## La6WO12 (space group R-3)
r²SCAN results
root-mean-square displacement of lanthanum along the c axis at 298 K: 0.071 Å
La RMS displacement ⊥ c at 298 K: 0.073 Å
root-mean-square displacement of tungsten along the c axis at 298 K: 0.061 Å
W RMS displacement ⊥ c at 298 K: 0.061 Å
root-mean-square displacement of oxygen along the c axis at 298 K: 0.087 Å
O RMS displacement ⊥ c at 298 K: 0.089 Å

## tetragonal Dy2Pd2Cd (space group No. 127)
r²SCAN results
root-mean-square displacement of dysprosium along the c axis at 298 K: 0.086 Å
Dy RMS displacement ⊥ c at 298 K: 0.102 Å
root-mean-square displacement of palladium along the c axis at 298 K: 0.111 Å
Pd RMS displacement ⊥ c at 298 K: 0.106 Å
root-mean-square displacement of cadmium along the c axis at 298 K: 0.140 Å
Cd RMS displacement ⊥ c at 298 K: 0.100 Å

## SrLaAgS3 (space group P21/m)
r²SCAN+rVV10 results
r.m.s. amplitude of vibration of lanthanum parallel to the a axis at 298 K: 0.081 Å
b-axis RMS displacement of La at 298 K: 0.078 Å
root-mean-square displacement of lanthanum along the c axis at 298 K: 0.100 Å
r.m.s. amplitude of vibration of sulfur parallel to the a axis at 298 K: 0.093 Å
b-axis RMS displacement of S at 298 K: 0.094 Å
root-mean-square displacement of sulfur along the c axis at 298 K: 0.100 Å

## Dy(SeO3)Cl (space group Pnma)
r²SCAN results
r.m.s. amplitude of vibration of chlorine parallel to the a axis at 298 K: 0.128 Å
b-axis RMS displacement of Cl at 298 K: 0.189 Å
root-mean-square displacement of chlorine along the c axis at 298 K: 0.120 Å
r.m.s. amplitude of vibration of oxygen parallel to the a axis at 298 K: 0.137 Å
b-axis RMS displacement of O at 298 K: 0.111 Å
root-mean-square displacement of oxygen along the c axis at 298 K: 0.125 Å

## NaYSiS4 (space group P21)
r²SCAN results
r.m.s. amplitude of vibration of sodium parallel to the a axis at 298 K: 0.201 Å
b-axis RMS displacement of Na at 298 K: 0.248 Å
root-mean-square displacement of sodium along the c axis at 298 K: 0.155 Å
r.m.s. amplitude of vibration of yttrium parallel to the a axis at 298 K: 0.094 Å
b-axis RMS displacement of Y at 298 K: 0.111 Å
root-mean-square displacement of yttrium along the c axis at 298 K: 0.110 Å

## Ba3ZnON2 (space group P4/mmm)
r²SCAN results
root-mean-square displacement of barium along the c axis at 298 K: 0.097 Å
Ba RMS displacement ⊥ c at 298 K: 0.104 Å
root-mean-square displacement of zinc along the c axis at 298 K: 0.103 Å
Zn RMS displacement ⊥ c at 298 K: 0.099 Å
root-mean-square displacement of oxygen along the c axis at 298 K: 0.104 Å
O RMS displacement ⊥ c at 298 K: 0.166 Å

## Ba2Sr2BiSbO (space group I4mm)
r²SCAN+rVV10 results
root-mean-square displacement of antimony along the c axis at 298 K: 0.097 Å
Sb RMS displacement ⊥ c at 298 K: 0.100 Å
root-mean-square displacement of oxygen along the c axis at 298 K: 0.179 Å
O RMS displacement ⊥ c at 298 K: 0.092 Å

## monoclinic MgZrSe3 (space group No. 11)
r²SCAN+rVV10 results
r.m.s. amplitude of vibration of selenium parallel to the a axis at 298 K: 0.099 Å
b-axis RMS displacement of Se at 298 K: 0.095 Å
root-mean-square displacement of selenium along the c axis at 298 K: 0.102 Å

## DyTaO4 (space group P2/c)
r²SCAN results
r.m.s. amplitude of vibration of oxygen parallel to the a axis at 298 K: 0.074 Å
b-axis RMS displacement of O at 298 K: 0.076 Å
root-mean-square displacement of oxygen along the c axis at 298 K: 0.076 Å

## hexagonal Ti2CdC (space group No. 194)
r²SCAN results
root-mean-square displacement of titanium along the c axis at 298 K: 0.063 Å
Ti RMS displacement ⊥ c at 298 K: 0.061 Å
root-mean-square displacement of cadmium along the c axis at 298 K: 0.082 Å
Cd RMS displacement ⊥ c at 298 K: 0.098 Å
root-mean-square displacement of carbon along the c axis at 298 K: 0.076 Å
C RMS displacement ⊥ c at 298 K: 0.063 Å

## minyulite (KAl2(PO4)2F·4H2O)
r²SCAN+rVV10 results
r.m.s. amplitude of vibration of potassium parallel to the a axis at 298 K: 0.101 Å
b-axis RMS displacement of K at 298 K: 0.139 Å
root-mean-square displacement of potassium along the c axis at 298 K: 0.150 Å
r.m.s. amplitude of vibration of aluminum parallel to the a axis at 298 K: 0.070 Å
b-axis RMS displacement of Al at 298 K: 0.073 Å
root-mean-square displacement of aluminum along the c axis at 298 K: 0.079 Å

## monoclinic LiAlB2O5 (space group No. 15)
r²SCAN results
r.m.s. amplitude of vibration of lithium parallel to the a axis at 298 K: 0.140 Å
b-axis RMS displacement of Li at 298 K: 0.145 Å
root-mean-square displacement of lithium along the c axis at 298 K: 0.115 Å
r.m.s. amplitude of vibration of aluminum parallel to the a axis at 298 K: 0.094 Å
b-axis RMS displacement of Al at 298 K: 0.093 Å
root-mean-square displacement of aluminum along the c axis at 298 K: 0.083 Å

## trigonal CaRhRuO6 (space group No. 163)
r²SCAN results
root-mean-square displacement of oxygen along the c axis at 298 K: 0.103 Å
O RMS displacement ⊥ c at 298 K: 0.091 Å

## tetragonal Sn3O4 (space group No. 135)
r²SCAN results
root-mean-square displacement of tin along the c axis at 298 K: 0.091 Å
Sn RMS displacement ⊥ c at 298 K: 0.103 Å
root-mean-square displacement of oxygen along the c axis at 298 K: 0.087 Å
O RMS displacement ⊥ c at 298 K: 0.118 Å

## hexagonal CaAlAsO (space group No. 186)
r²SCAN results
root-mean-square displacement of calcium along the c axis at 298 K: 0.101 Å
Ca RMS displacement ⊥ c at 298 K: 0.087 Å
root-mean-square displacement of aluminum along the c axis at 298 K: 0.080 Å
Al RMS displacement ⊥ c at 298 K: 0.084 Å
root-mean-square displacement of arsenic along the c axis at 298 K: 0.090 Å
As RMS displacement ⊥ c at 298 K: 0.077 Å

## trigonal Y6Al2SiS14 (space group No. 143)
r²SCAN results
root-mean-square displacement of yttrium along the c axis at 298 K: 0.100 Å
Y RMS displacement ⊥ c at 298 K: 0.088 Å
root-mean-square displacement of aluminum along the c axis at 298 K: 0.092 Å
Al RMS displacement ⊥ c at 298 K: 0.087 Å
root-mean-square displacement of silicon along the c axis at 298 K: 0.074 Å
Si RMS displacement ⊥ c at 298 K: 0.084 Å

## monoclinic Ba2Y(BO3)2Cl (space group No. 11)
r²SCAN results
r.m.s. amplitude of vibration of chlorine parallel to the a axis at 298 K: 0.111 Å
b-axis RMS displacement of Cl at 298 K: 0.147 Å
root-mean-square displacement of chlorine along the c axis at 298 K: 0.168 Å

## barbosalite (Fe3(PO4)2(OH)2)
r²SCAN+U results
r.m.s. amplitude of vibration of iron parallel to the a axis at 298 K: 0.073 Å
b-axis RMS displacement of Fe at 298 K: 0.076 Å
root-mean-square displacement of iron along the c axis at 298 K: 0.076 Å
r.m.s. amplitude of vibration of hydrogen parallel to the a axis at 298 K: 0.147 Å
b-axis RMS displacement of H at 298 K: 0.162 Å
root-mean-square displacement of hydrogen along the c axis at 298 K: 0.145 Å

## Ba6P3O (space group Cmc21)
r²SCAN+rVV10 results
r.m.s. amplitude of vibration of oxygen parallel to the a axis at 298 K: 0.158 Å
b-axis RMS displacement of O at 298 K: 0.142 Å
root-mean-square displacement of oxygen along the c axis at 298 K: 0.123 Å

## monoclinic MgMnGe2O6 (space group No. 15)
r²SCAN+U results
r.m.s. amplitude of vibration of magnesium parallel to the a axis at 298 K: 0.078 Å
b-axis RMS displacement of Mg at 298 K: 0.075 Å
root-mean-square displacement of magnesium along the c axis at 298 K: 0.071 Å
r.m.s. amplitude of vibration of manganese parallel to the a axis at 298 K: 0.088 Å
b-axis RMS displacement of Mn at 298 K: 0.081 Å
root-mean-square displacement of manganese along the c axis at 298 K: 0.074 Å

## Ag2InAlTe4 (space group I-4)
r²SCAN+rVV10 results
root-mean-square displacement of silver along the c axis at 298 K: 0.178 Å
Ag RMS displacement ⊥ c at 298 K: 0.179 Å
root-mean-square displacement of indium along the c axis at 298 K: 0.128 Å
In RMS displacement ⊥ c at 298 K: 0.135 Å
root-mean-square displacement of aluminum along the c axis at 298 K: 0.120 Å
Al RMS displacement ⊥ c at 298 K: 0.125 Å

## Fe2O2(TeO3) (space group P21/c)
r²SCAN+U results
r.m.s. amplitude of vibration of oxygen parallel to the a axis at 298 K: 0.081 Å
b-axis RMS displacement of O at 298 K: 0.084 Å
root-mean-square displacement of oxygen along the c axis at 298 K: 0.084 Å

## orthorhombic TlTeF5 (space group No. 62)
r²SCAN+rVV10 results
r.m.s. amplitude of vibration of thallium parallel to the a axis at 298 K: 0.172 Å
b-axis RMS displacement of Tl at 298 K: 0.154 Å
root-mean-square displacement of thallium along the c axis at 298 K: 0.160 Å
r.m.s. amplitude of vibration of tellurium parallel to the a axis at 298 K: 0.141 Å
b-axis RMS displacement of Te at 298 K: 0.136 Å
root-mean-square displacement of tellurium along the c axis at 298 K: 0.144 Å

## Ca7NiIr2O12 (space group R32)
r²SCAN+U results
root-mean-square displacement of oxygen along the c axis at 298 K: 0.086 Å
O RMS displacement ⊥ c at 298 K: 0.094 Å

## La3Ru (space group Pnma)
r²SCAN results
r.m.s. amplitude of vibration of lanthanum parallel to the a axis at 298 K: 0.129 Å
b-axis RMS displacement of La at 298 K: 0.130 Å
root-mean-square displacement of lanthanum along the c axis at 298 K: 0.133 Å
r.m.s. amplitude of vibration of ruthenium parallel to the a axis at 298 K: 0.126 Å
b-axis RMS displacement of Ru at 298 K: 0.167 Å
root-mean-square displacement of ruthenium along the c axis at 298 K: 0.169 Å

## double perovskite NaHoNiWO6
r²SCAN+U results
r.m.s. amplitude of vibration of sodium parallel to the a axis at 298 K: 0.106 Å
b-axis RMS displacement of Na at 298 K: 0.111 Å
root-mean-square displacement of sodium along the c axis at 298 K: 0.112 Å
r.m.s. amplitude of vibration of holmium parallel to the a axis at 298 K: 0.066 Å
b-axis RMS displacement of Ho at 298 K: 0.063 Å
root-mean-square displacement of holmium along the c axis at 298 K: 0.067 Å

## Zn3TeSe2 (space group Cc)
r²SCAN+rVV10 results
r.m.s. amplitude of vibration of zinc parallel to the a axis at 298 K: 0.116 Å
b-axis RMS displacement of Zn at 298 K: 0.115 Å
root-mean-square displacement of zinc along the c axis at 298 K: 0.118 Å
r.m.s. amplitude of vibration of tellurium parallel to the a axis at 298 K: 0.099 Å
b-axis RMS displacement of Te at 298 K: 0.098 Å
root-mean-square displacement of tellurium along the c axis at 298 K: 0.102 Å

## orthorhombic BaGa2Se2S2 (space group No. 66)
r²SCAN+rVV10 results
r.m.s. amplitude of vibration of barium parallel to the a axis at 298 K: 0.141 Å
b-axis RMS displacement of Ba at 298 K: 0.112 Å
root-mean-square displacement of barium along the c axis at 298 K: 0.106 Å
r.m.s. amplitude of vibration of gallium parallel to the a axis at 298 K: 0.088 Å
b-axis RMS displacement of Ga at 298 K: 0.114 Å
root-mean-square displacement of gallium along the c axis at 298 K: 0.121 Å

## trigonal Tl2SnAs2S6 (space group No. 147)
r²SCAN+rVV10 results
root-mean-square displacement of sulfur along the c axis at 298 K: 0.144 Å
S RMS displacement ⊥ c at 298 K: 0.149 Å

## Nb4AlC3 MAX phase
r²SCAN results
root-mean-square displacement of niobium along the c axis at 298 K: 0.050 Å
Nb RMS displacement ⊥ c at 298 K: 0.049 Å
root-mean-square displacement of aluminum along the c axis at 298 K: 0.060 Å
Al RMS displacement ⊥ c at 298 K: 0.097 Å
root-mean-square displacement of carbon along the c axis at 298 K: 0.060 Å
C RMS displacement ⊥ c at 298 K: 0.058 Å

## triclinic MnV2TeO7 (space group No. 2)
r²SCAN+U results
r.m.s. amplitude of vibration of tellurium parallel to the a axis at 298 K: 0.081 Å
b-axis RMS displacement of Te at 298 K: 0.082 Å
root-mean-square displacement of tellurium along the c axis at 298 K: 0.079 Å
r.m.s. amplitude of vibration of oxygen parallel to the a axis at 298 K: 0.090 Å
b-axis RMS displacement of O at 298 K: 0.093 Å
root-mean-square displacement of oxygen along the c axis at 298 K: 0.094 Å